Calculated properties

According to r2SCAN+rVV10, CsPuBr5 (P-1) has an electron DOS mass m_de of 12 m_e, a N_c at 300 K of 9.8e+20 cm^-3, an E(next same-spin CB) − E(lowest CB) of 0.00 eV, a ΔE from CBM to opposite-spin CBM of 1.14 eV, a m_h of 2.2 m_e and a DOS effective mass m*_DOS (holes) of 2.4 m_e. According to r2SCAN+rVV10, C15H17N5O (P-1) has an electron DOS mass m_de of 6.5 m_e, a N_c at 300 K of 4.2e+20 cm^-3, a ΔE to next CB of 0.00 eV, a m_h of 11 m_e, a DOS effective mass m*_DOS (holes) of 8.6 m_e and a valence band effective density of states N_v at 300 K of 6.3e+20 cm^-3. At the DFT (r2SCAN) level, La2ZnPtO6 (P2_1/c) shows an electron DOS mass m_de of 2.1 m_e, a N_c at 300 K of 7.4e+19 cm^-3, a ΔE to next CB of 0.00 eV, a m_h of 2.2 m_e, a DOS effective mass m*_DOS (holes) of 3.5 m_e and a valence band effective density of states N_v at 300 K of 1.6e+20 cm^-3. According to r2SCAN+rVV10, RbCmSe2 (R-3m) has an electron DOS mass m_de of 1.2 m_e, a N_c at 300 K of 3.1e+19 cm^-3, an E(next same-spin CB) − E(lowest CB) of 0.33 eV, a m_h of 0.78 m_e, a DOS effective mass m*_DOS (holes) of 1.2 m_e and a valence band effective density of states N_v at 300 K of 3.5e+19 cm^-3. According to r2SCAN+rVV10, Cs2KGdBr6 (Fm-3m) has an electron DOS mass m_de of 24 m_e, a N_c at 300 K of 3e+21 cm^-3, an E(next same-spin CB) − E(lowest CB) of 0.05 eV, a ΔE from CBM to opposite-spin CBM of 0.91 eV, a m_h of 2.3 m_e and a DOS effective mass m*_DOS (holes) of 8.0 m_e. At the r2SCAN+U level, K4CeAc3O8 (R-3m) shows an electron DOS mass m_de of 0.38 m_e, a N_c at 300 K of 5.9e+18 cm^-3, an E(next same-spin CB) − E(lowest CB) of 0.13 eV, a ΔE from CBM to opposite-spin CBM of 0.01 eV, a DOS effective mass m*_DOS (holes) of 16 m_e and a valence band effective density of states N_v at 300 K of 1.6e+21 cm^-3. At the r2SCAN+rVV10 level, (NH4)2PtBr6 (Fm-3m) shows an electron DOS mass m_de of 0.91 m_e, a N_c at 300 K of 2.2e+19 cm^-3, a ΔE to next CB of 1.17 eV, a m_h of 1.4 m_e, a DOS effective mass m*_DOS (holes) of 5.9 m_e and a valence band effective density of states N_v at 300 K of 3.6e+20 cm^-3. According to DFT (r2SCAN), LuHPo (P-6m2) has an electron DOS mass m_de of 1.1 m_e, a N_c at 300 K of 2.7e+19 cm^-3, a ΔE to next CB of 1.40 eV, a m_h of 0.24 m_e, a DOS effective mass m*_DOS (holes) of 0.27 m_e and a valence band effective density of states N_v at 300 K of 3.6e+18 cm^-3. At the r2SCAN+rVV10 level, CaAg2SnS4 (I-42m) shows an electron DOS mass m_de of 0.27 m_e, a N_c at 300 K of 3.4e+18 cm^-3, a ΔE to next CB of 1.74 eV, a m_h of 0.98 m_e, a DOS effective mass m*_DOS (holes) of 1.7 m_e and a valence band effective density of states N_v at 300 K of 5.4e+19 cm^-3. At the DFT (r2SCAN) level, Cd2InPaO6 (R3) shows an electron DOS mass m_de of 0.49 m_e, a N_c at 300 K of 8.5e+18 cm^-3, a ΔE to next CB of 0.73 eV, a m_h of 1.3 m_e, a DOS effective mass m*_DOS (holes) of 3.7 m_e and a valence band effective density of states N_v at 300 K of 1.8e+20 cm^-3. At the DFT (r2SCAN) level, LiThNSe (R-3m) shows an electron DOS mass m_de of 0.62 m_e, a N_c at 300 K of 1.2e+19 cm^-3, a ΔE to next CB of 1.13 eV, a m_h of 1.1 m_e, a DOS effective mass m*_DOS (holes) of 3.2 m_e and a valence band effective density of states N_v at 300 K of 1.4e+20 cm^-3. According to DFT (r2SCAN), Ba2Mg3H10 (C2/m) has an electron DOS mass m_de of 0.88 m_e, a N_c at 300 K of 2.1e+19 cm^-3, a ΔE to next CB of 0.57 eV, a m_h of 2.0 m_e, a DOS effective mass m*_DOS (holes) of 3.9 m_e and a valence band effective density of states N_v at 300 K of 1.9e+20 cm^-3.